Computed values

According to DFT (r2SCAN), SnRaTeO6 (P312) has a mean Bader basin volume V_Bader of Ra of 30.4 Å3, a mean Bader basin volume V_Bader of Sn of 10.2 Å3, a mean Bader basin volume V_Bader of Te of 8.7 Å3 and a mean Bader basin volume V_Bader of O of 16.3 Å3.
At the DFT (r2SCAN) level, the (112) surface of magnesium silver phosphide Mg5Ag2P4 (I-42m) shows a specific surface energy of 0.67 J m-2.
At the SevenNet-0 (machine-learned potential) level, Ag6TeS6 (R-3m) shows an E_form of 0.00 eV atom⁻¹.
At the r2SCAN+U level, the barium strontium cobalt oxide BaSr2CoO5 (I4/mcm) (at 300 kelvin) shows a third-order anharmonic force in classically sampled thermal configurations as a percent of the harmonic force of 19, a percentage contribution of four-phonon processes to the scattering of heat-carrying phonons of 13 and a Wigner coherence term as a percentage of total κL of 23.
According to r2SCAN with spin–orbit coupling, NbFeIrGa (F-43m) has a magnetocrystalline anisotropy constant of -3.30 MJ/m³ and a magnetocrystalline energy of -1.2 meV per magnetic atom.
At the r2SCAN+rVV10 level, a neutral Sc_In center (site 1 of 2) in scandium indium chromium sulfide ScIn2CrS6 (R3) (40-atom simulation cell) shows a total spin moment per cell of 12 μ_B and a highest spin moment of any atom of 2.847 μ_B.
At the DFT-PBEsol level, Sr3Co2O6 (I4/mmm) shows a lowest zone-center optical phonon frequency (negative if imaginary) of 93.40 cm^-1.
At the PET-MAD-S 1.6 (machine-learned potential) level, Mo3Ge4Si2 (C222) shows a lowest zone-center optical phonon frequency (negative if imaginary) of 130.7 cm^-1.
According to r2SCAN with HSE06 band edges, Al2O3 with a Rh overlayer (remark: a learned potential made the glass; doubtful) has a p-type barrier height of 3.47 eV.
According to r2SCAN+rVV10, R-3m RbLuS2(0001) on Fm-3m CeO2(111) has a work of separation (WoS) of 0.45 J m-2, a shortest nearest-neighbour distance across the interface of 3.23 Å and an interface dipole potential of -3.21 eV.
According to r2SCAN shifted to the HSE06 gap, YTaNi2Sn2 intermetallic (Pmn21) has a RI (long-wavelength limit) of 4.60, an ε∞ of 21.2, a real part of the complex refractive index at 589 nm of 4.73, a long-wavelength Δn of 0.033, a Δn(589 nm) of 0.104 and a threshold energy for direct absorption of 1 per micrometer of 0.90 eV.
According to r2SCAN+rVV10, C8H16Cl2N2OPtS (P-1) has an energy above the convex hull of 242 meV per atom, a crystal binding energy relative to isolated atoms of 4.21 eV atom⁻¹, a D_calc of 2.44 g/cc and a ΔHf (incl. SOC) of -0.229 eV atom⁻¹.